DFT results

| compound | space group | system | functional | remark | result |
|---|---|---|---|---|---|
| tetragonal Cu4PdSb3Sr2 | P-4m2 | - | r2SCAN meta-GGA | - | imaginary dielectric function ε_2 (interband only) at 3 eV 12; imaginary dielectric function ε_2 (interband only) at 5 eV 7.1 |
| orthorhombic Br2ClFK4 | Imma | - | r2SCAN+rVV10 | - | energy above the hull (EAH) 60 meV per atom; cohesive energy of the solid 3.35 eV atom⁻¹; density 2.62 g/cc |
| hexagonal C3Ca3IrN3 | P63/m | - | r2SCAN with spin–orbit coupling | The undoped crystal's own electrons and holes change the coefficient by 10 μV/K or more up to 10¹⁸ per cm³ at 600 K and up to 10¹⁹ at 900 K, and the second set's often at heavier doping and lower temperature too. Those values, of which some even have their sign reversed, hang on the gap, and on giving electrons and holes the same relaxation time. r2SCAN usually makes a gap too narrow. HSE06 gives these bands a gap of 1.43 eV | undoped conductivity σ along lattice vector a divided by scattering time τ at 600 K 0.0019 ×10¹⁸ per Ω m s; undoped conductivity σ along lattice vector a divided by scattering time τ at 900 K 0.066 ×10¹⁸ per Ω m s; σ_cc/τ at zero doping and T = 600 K 0.00074 ×10¹⁸ per Ω m s; σ_cc/τ at zero doping and T = 900 K 0.024 ×10¹⁸ per Ω m s |
| Ag2NiPO4 | Pmn21 | - | r2SCAN+U | - | ⟨V_Bader⟩(Ag) 20.2 Å³; ⟨V_Bader⟩(Ni) 10.5 Å³; ⟨V_Bader⟩(P) 2.8 Å³; ⟨V_Bader⟩(O) 12.7 Å³ |
| Pd2CuSn4 | R-3m | +5.4% shear strain between [0001] and [1-100] | DFT (PBEsol) | - | lowest optical-branch frequency at the BZ center (negative for an imaginary mode) 49.94 cm⁻¹ |
| rhombohedral AlNaNbO12P3 | R3c | - | r2SCAN meta-GGA | - | electron DOS mass m_de 6.2 m0; effective conduction band density of states (300 K) 3.9e+20 cm^-3; energy of the next conduction band above the lowest one 0.05 eV; m_h* 2.1 m0; hole DOS mass m_dh 2.3 m0; effective density of states for holes at T = 300 K 8.6e+19 cm^-3 |
| MgNi2 | Fd-3m | - | WC | - | density of electronic states g(E) within roughly 0.2 eV on either side of the Fermi level 0.958 states/eV per atom |
| tetragonal Cu5Ni4 | I4/mmm | lattice fixed to that of Mo5Ni4 | DFT (PBEsol) | - | net magnetization 0.11 μ_B/atom |
| CaLa2YTe4 | P2/m | - | r2SCAN+rVV10 | - | real part of the dielectric constant at a wavelength of 633 nm 0.56; dielectric loss factor ε″ at 633 nm wavelength 3.0 |
| trigonal Au4In3Y2 | P-3m1 | - | r2SCAN meta-GGA | - | 5p-projected electron count per In site in the occupied bands 2.3; occupied In 5p band centre relative to E_F -3.39 eV |
| hexagonal GeNiPr | P63/mmc | - | PBEsol+DMFT | - | highest long-lived on-site d-electron moment in the paramagnetic (PM) phase 0.110 Bohr magnetons; max. instantaneous d moment 1.022 Bohr magnetons; quasiparticle mass enhancement 1.218 |
| tetragonal IrMg4Zn | I4/m | Ag atom occupying an Ir lattice site, 1/10 substitution | optB88-vdW | - | density of electronic states g(E) within roughly 0.4 eV on either side of the Fermi level 0.408 states/eV per atom |
| Ca2FeCu2ZnAs4 | P3m1 | - | r2SCAN meta-GGA | - | B_0 69 GPa |
| tetragonal FPrS | P4/nmm | holes | r2SCAN with spin–orbit coupling | - | thermoelectric power at 900 K and a carrier density of 1e+18 cm⁻³ 738 uV/K; thermoelectric power at 900 K and a carrier density of 1e+19 cm⁻³ 541 uV/K; thermoelectric power at 900 K and a carrier density of 1e+20 cm⁻³ 347 uV/K; thermoelectric power at 900 K and a carrier density of 1e+21 cm⁻³ 176 uV/K |
| tetragonal Bi2BrHoO4 | P4/mmm | - | r2SCAN shifted to the HSE06 gap | - | refractive index n (λ → ∞) 2.27; electronic contribution to the dielectric constant 5.16; refractive index at 589 nm 2.36; long-wavelength Δn 0.088; Δn(589 nm) 0.091; photon energy hν at the 1 per micron onset of direct absorption 3.06 eV |
| monoclinic BClF4O2 | Cc | - | r2SCAN+rVV10 | - | effective mass of electrons at an angle of 4° to the normal of the (100) plane 4.9 m0; m_e*[010] 6.8 m0; electron effective mass m_e* at 4° from c 20 m0 |
| orthorhombic BaLiS3Y | Cmcm | - | r2SCAN meta-GGA | - | electron DOS mass m_de 0.54 m0; effective conduction band density of states (300 K) 9.9e+18 cm^-3; energy of the next conduction band above the lowest one 0.64 eV; m_h* 1.1 m0; hole DOS mass m_dh 1.5 m0; effective density of states for holes at T = 300 K 4.8e+19 cm^-3 |
| monoclinic CoLa3Ru | P21/m | - | r2SCAN meta-GGA | - | mean atomic volume 25.4 Å³ per atom |
| AgCuAl2Te4 | I-42m | - | r2SCAN with spin–orbit coupling | The undoped crystal's own electrons and holes change the coefficient by 10 μV/K or more up to 10¹⁸ per cm³ at 900 K, and the second set's often at heavier doping and lower temperature too. Those values hang on the gap, and on giving electrons and holes the same relaxation time. r2SCAN usually makes a gap too narrow. HSE06 gives these bands a gap of 1.30 eV | undoped conductivity σ along lattice vector a divided by scattering time τ at 600 K 0.00054 ×10¹⁸ per Ω m s; undoped conductivity σ along lattice vector a divided by scattering time τ at 900 K 0.022 ×10¹⁸ per Ω m s; σ_cc/τ at zero doping and T = 600 K 0.00040 ×10¹⁸ per Ω m s; σ_cc/τ at zero doping and T = 900 K 0.016 ×10¹⁸ per Ω m s |
| tetragonal CMoN2Ti2 | I4/mmm | - | PET-OMAD-S (machine-learned potential) | without LO-TO splitting | top zone-centre optical mode 603 cm⁻¹ |
| monoclinic CdSSeZn | Cm | (001) in-plane biaxial strain of +1% | r2SCAN meta-GGA | without LO-TO splitting | top zone-centre optical mode 295 cm⁻¹ |
| cubic O3Sc2 | Ia-3 | Zr atom occupying a Sc lattice site next to an O monovacancy | HSE06 hybrid DFT | - | binding energy E_b (energy cost of separating the pair) for Fermi level at the host's own trapped hole's level -0.86 eV; binding energy E_b (energy cost of separating the pair) for Fermi energy at mid-gap -0.86 eV; binding energy E_b (energy cost of separating the pair) for Fermi energy at the conduction band edge 0.25 eV; binding energy E_b (energy cost of separating the pair) for neutral defects 0.47 eV |
| trigonal HfMoNb4 | P-3m1 | - | r2SCAN meta-GGA | - | mean atomic volume 18.1 Å³ per atom |
| orthorhombic AgNSZr | Pmn21 | - | r2SCAN meta-GGA | - | B_0 103 GPa |